Calculated properties

SrSi8 in #164, (0001) facet / r²SCAN / surface energy per unit area: 1.0 J m⁻²
Fe2Co4NiBe in P4/mmm, (101) surface / r²SCAN / surface energy per unit area: 2.7 J m⁻²
Hf2TiIrO8 in #35, (010) facet, thickness t = 10.1 Å / r²SCAN / surface energy per unit area: 1.1 J m⁻²
NaI in #194, (0001) facet / r²SCAN / surface energy per unit area: 0.1 J m⁻²
SrOs3RhB4 in #82, (001) facet / r²SCAN / surface energy per unit area: 1.9 J m⁻²
BaNi3P7 in #160, (01-12) facet / r²SCAN (remark: perhaps lowered by a distortion) / surface energy per unit area: 0.3 J m⁻²
AgCuCdSnSe4 in I-4, (110) surface / r²SCAN+rVV10 / surface energy per unit area: 0.5 J m⁻²
ordered SnSe1.5S0.5 in #2, (10-1) facet, terminated by 2 Se (out of Sn2Se3), with Sn2Se (out of Sn2Se3) and S beneath / r²SCAN+rVV10 / surface energy per unit area: 0.4 J m⁻²
Cs8CrO5(N3)3F in #1, (10-1) facet, spin polarisation off / r²SCAN+rVV10 (remark: perhaps lowered by a distortion) / surface energy per unit area: 0.2 J m⁻²
LaPr3Ga4O12 in Pm, (001) surface / r²SCAN / surface energy per unit area: 1.4 J m⁻²
ScZrCu4Ga2 in P-6m2, (11-20) surface, 6.2 Å film / PBEsol / surface energy per unit area: 1.8 J m⁻²
Sc4Te4Se in #12, (110) facet, thickness t = 15.1 Å / HSE06 (remark: doubtful: it includes the strain energy of another functional's geometry) / surface energy per unit area: 0.9 J m⁻²
Ba3CoRu2O9 in #63, (010) facet, terminated by a half-occupied layer of Ba2Co2, with O beneath / r²SCAN+U / surface energy per unit area: 0.9 J m⁻²
4H-ZnS, (10-10) facet / r²SCAN / surface energy per unit area: 0.6 J m⁻²
LiScRh4Ga2 in #166, (01-18) facet / r²SCAN / surface energy per unit area: 1.8 J m⁻²
BaLaV2O6 in P4/mmm, (101) surface / r²SCAN / surface energy per unit area: 1.2 J m⁻²